r2SCAN gives Br3Cl2In2Tl3 (Cm) a conventional cell volume (Z = 2) of 705.2 Å³ and a volume per atom of 35.26 Å³.
HSE06 predicts that AsLiMn (P4/nmm) has a conventional cell volume of 109.5 Å³ and a number of atoms in the cell of 6.
r2SCAN gives Ag2Ca3N2Rh2Sr (Fmmm) a conventional cell volume of 796.7 Å³ and a number of atoms in the cell of 40.
r2SCAN predicts that In3GeO6 (R-3) has a conventional cell volume (hexagonal axes, Z = 6) of 765.0 Å³ and a volume per atom of 12.75 Å³.
r2SCAN gives GaSb (gallium antimonide) a conventional cell volume of 230.5 Å³ and a number of atoms in the cell of 8.
r2SCAN+SOC predicts that PtHg2Zn3 (P4/mmm) has a conventional cell volume of 101.3 Å³, a number of atoms in the cell of 6 and a volume per atom of 16.89 Å³.
PET-OMat-S (machine-learned potential) gives K4NiO4 (C2/m) a conventional cell volume of 339.7 Å³ and a number of formula units Z of 2.
r2SCAN predicts that CuMnGaS3 (Cm) has a conventional cell volume (Z = 2) of 234.1 Å³ and a volume per atom of 19.51 Å³.